Calculated properties

Na3(CO3)Cl (space group R-3c, No. 167) / r2SCAN shifted to the HSE06 gap / refractive index at 589 nm (across c): 1.58 / refractive index at 589 nm (along c): 1.48
(110)-oriented Cu3Al surface (space group P4/mmm, No. 123), top layer CuAl, then 2 Cu / r2SCAN meta-GGA / work function: 4.26 eV
Cs3NiCl7 (space group P4/mbm) / r2SCAN with spin–orbit coupling / valence spin splitting: 0.00 meV / valence spin splitting coefficient α: 0.00 eV Å / conduction spin splitting: 0.00 meV / conduction spin splitting coefficient α: 0.00 eV Å
AgPb2Br5 (space group C2/c) / r2SCAN+rVV10 and r2SCAN / strongest infrared line: 61 cm-1 / strongest infrared line's intensity: 232 km/mol / total infrared intensity: 1181 km/mol / highest polar longitudinal frequency: 155 cm-1